orthorhombic BaAg$_{2}$SiSe$_{4}$ [I222] | r²SCAN+rVV10 | K$_{0}$: 43 GPa
cubic rubidium sodium magnesium fluoride Rb$_{2}$NaMgF$_{6}$ [Fm$\bar{3}$m] | DFT (r2SCAN) | Drude plasma energy ħΩ_p: 1.02 eV | root mean square (RMS) electron velocity on the Fermi surface: 0.75 ×10⁵ m/s | ρλ: 37.4 ×10⁻¹⁶ Ω m² | current spin polarisation P: -100 %
rhombohedral magnesium lanthanum tantalum oxide MgLa$_{2}$TaO$_{6}$ [R$\bar{3}$] | DFT (r2SCAN) | unit cell dimension a: 5.760 angstrom | lattice parameter c: 13.25 angstrom | theoretical density: 7.579 g cm⁻³ | average nearest-neighbor distance ⟨d$_{NN}$⟩: 2.113 angstrom | minimum first-shell distance around La: 2.425 angstrom | largest La–ligand distance in the first coordination shell: 2.425 angstrom
orthorhombic lanthanum nickel germanide LaNiGe$_{2}$ [Cmmm] | DFT (r2SCAN) | Fermi-level density of states: 0.46 per eV per atom
Ba3GeO [Pnma] | r²SCAN + spin-orbit coupling (remark: The undoped crystal's own electrons and holes change the coefficient by 10 μV/K or more up to 10¹⁹ per cm³ at 600 K and up to 10²⁰ at 900 K, and the second set's often at heavier doping and lower temperature too. Those values hang on the gap, and on giving electrons and holes the same relaxation time. r2SCAN usually makes a gap too narrow. HSE06 gives these bands a gap of 0.57 eV) | Seebeck coefficient α at 300 K without doping: -114 μV K⁻¹ | Seebeck coefficient α at 600 K without doping: -18 μV K⁻¹ | Seebeck coefficient α at 900 K without doping: -6 μV K⁻¹
ordered Cs0.375Rb0.125K0.5I [No. 166] | r²SCAN+rVV10 | E$_{hull}$: 23 meV per atom | cohesive energy per atom: 2.87 eV per atom | theoretical density: 3.54 g cm⁻³ | spin-orbit-corrected formation energy per atom: -1.700 eV per atom
trigonal BaMg$_{2}$As$_{2}$(10$\bar{1}$1) deposited on trigonal CuScS$_{2}$(11$\bar{2}$0) | r²SCAN+rVV10 with HSE06 band edges | barrier height for holes going from BaMg$_{2}$As$_{2}$ to CuScS$_{2}$: 0.35 eV | barrier height for electrons going from CuScS$_{2}$ to BaMg$_{2}$As$_{2}$: 0.08 eV
olivine-type Ca$_{2}$GeS$_{4}$(010) surface, top layer half a plane of Ca, then S, from the bulk band edges | hybrid DFT (HSE06) | surface electron affinity (EA): 2.18 eV
monoclinic In$_{3}$AsSe$_{3}$ [Cm], $\mathrm{I_{Se}}$, 2a position with (x, y, z) = (0.18, 0, 0.09) | hybrid DFT (HSE06) | transition level ε(+1/0) measured from the VBM: 0.89 eV | transition level ε(+1/0) measured down from the CBM: 0.01 eV
ZnY2Pd3 [P4/mmm] | DFT (LDA) (remark: doubtful: the k-mesh, or the interpolation on it, may be too coarse) | density of states within about 0.2 eV of the Fermi energy: 0.486 states/eV per atom
cubic Ni-Cu-Zn-Al compound NiCuZnAl [F$\bar{4}$3m] | DFT (r2SCAN) | heat of formation: -0.33 eV per atom
tetragonal Tl$_{2}$CdCl$_{2}$F$_{2}$ [I4/mmm] | hybrid DFT (HSE06) | calculated band-gap energy: 3.74 eV
RaMn2Sb2 [P-3m1] | DFT (r2SCAN) | modulus of rigidity: 25 GPa | tensile modulus: 62 GPa
cubic thallium tin chloride Tl$_{2}$SnCl$_{6}$ [Fm$\bar{3}$m] | r²SCAN+rVV10 and r²SCAN | position of the strongest infrared absorption band: 315 cm⁻¹ | highest infrared intensity among the vibrational modes: 526 km/mol | total infrared absorption intensity: 1186 km/mol | frequency of the highest polar LO mode: 332 cm⁻¹
tetragonal scandium cobalt carbide ScCoC$_{2}$ [P4/nmm] | r²SCAN+rVV10 | equilibrium crystal shape (ECS) elongation: 1 | flatness of the Wulff polyhedron: 1.012 | Wulff-averaged surface energy: 1.97 J/m^2 | formation energy of a 5 nm nanoparticle: -0.207 eV per atom
hexagonal nickel niobium sulfide Ni$_{2}$Nb$_{9}$S$_{6}$ [P$\bar{6}$2m] | DFT (r2SCAN) | reflectance (λ = 450 nm): 46 % | reflectance (λ = 550 nm): 50 % | reflectance (λ = 633 nm): 49 % | reflectance (λ = 650 nm): 49 %
tetragonal calcium titanium oxide Ca$_{3}$Ti$_{2}$O$_{7}$(001) surface [I4/mmm], top layer O, then Ca | DFT (r2SCAN) | surface relaxation Δz of the outer O atoms (relative to the slab center, outward positive): -0.01 angstrom
Sc6MoSb2 [P-62m] | DFT (r2SCAN) | 400–700 nm absorption cross section per volume of a sphere in water in the small-particle limit: 15 μm²/μm³ | 700–1350 nm absorption cross section per volume of a sphere in water in the small-particle limit: 4.3 μm²/μm³
Ca3AgGa3Ge2 [P-62m] | DFT (r2SCAN) | lightness in the CIE L*a*b* color space: 83 | CIELAB a*: -5 | CIELAB yellow-blue coordinate b*: 5 | C*$_{ab}$: 7
trigonal BaBiIO$_{6}$ [P312] | DFT (r2SCAN) | heat of formation: -1.31 eV per atom
Nb5Cr4 [I4/mmm] | SevenNet-0 (machine-learned potential) | elastic constant C$_{11}$: 210.7 GPa | elastic constant C$_{12}$: 181.1 GPa | elastic constant C$_{13}$: 185.4 GPa | elastic constant C$_{33}$: 275.2 GPa | elastic constant C$_{44}$: 1.01 GPa
Pb2Zn2SeSTe2 [Pm] | DFT (r2SCAN) (remark: without LO-TO splitting) | maximum zone-center phonon frequency (no LO-TO splitting): 279 cm⁻¹
KNaMnI4 [P21/m] | r²SCAN+U+rVV10 | E$_{hull}$: 43 meV per atom | theoretical density: 3.83 g cm⁻³ | spin-orbit-corrected formation energy per atom: -1.209 eV per atom
Ba4Zr3Te10 [I4/mmm] | DFT (r2SCAN) | volume: 37.4 Å3/atom